Computed values

A-type La2O3, La-site Ge (Ge_{La})
functional: HSE06
(+/−) defect level above the top of the valence band: 3.39 eV
(+/−) defect level below the bottom of the conduction band: 1.92 eV
(−/3−) defect level above the top of the valence band: 4.49 eV
(−/3−) defect level below the bottom of the conduction band: 0.81 eV

Ag2 S3 Te1 (#9), Te-site Sb (Sb_{Te})
functional: HSE06
(+/−) defect level above the top of the valence band: 0.45 eV
(+/−) defect level below the bottom of the conduction band: 1.82 eV

zinc-blende SiGe, vacancy on the Si sublattice (V_{Si}), an ordered alloy
functional: HSE06
remark: at or just beyond a band edge in HSE06
(2+/+) defect level above the top of the valence band: -0.06 eV
(2+/+) defect level below the bottom of the conduction band: 1.16 eV

Er2 Ge2 O7 (#92), O self-interstitial (O_{i})
functional: r2SCAN with HSE06 band edges
remark: further charges may be stable; 4f levels left out
(2+/+) defect level above the top of the valence band: 0.55 eV
(2+/+) defect level below the bottom of the conduction band: 5.23 eV
(+/0) defect level above the top of the valence band: 1.04 eV
(+/0) defect level below the bottom of the conduction band: 4.73 eV

BaSi7N10 (Pc), P on Si's site, site 2a at 0.42 0.03 0.34
functional: DD-RSH-CAM
(+/−) defect level above the top of the valence band: 4.53 eV
(+/−) defect level below the bottom of the conduction band: 1.77 eV

La1 O1 S1 (#64), vacancy on the S sublattice (V_{S})
functional: r2SCAN with HSE06 band edges
(0/−) defect level above the top of the valence band: 1.65 eV
(0/−) defect level below the bottom of the conduction band: 0.85 eV

Sb2Se3 (C2/m), Sb vacancy, site 4i at 0.11 0 0.45
functional: r2SCAN+rVV10 with HSE06 band edges
(+/3−) defect level above the top of the valence band: 0.20 eV
(+/3−) defect level below the bottom of the conduction band: 0.63 eV

beta-Si3N4, N-site As (As_{N}), site 6h at 0.33 0.3 0.25
functional: HSE06
remark: further charges may be stable
(2+/0) defect level above the top of the valence band: 0.96 eV
(2+/0) defect level below the bottom of the conduction band: 4.81 eV
(0/3−) defect level above the top of the valence band: 5.16 eV
(0/3−) defect level below the bottom of the conduction band: 0.60 eV
(3−/4−) defect level above the top of the valence band: 5.29 eV
(3−/4−) defect level below the bottom of the conduction band: 0.48 eV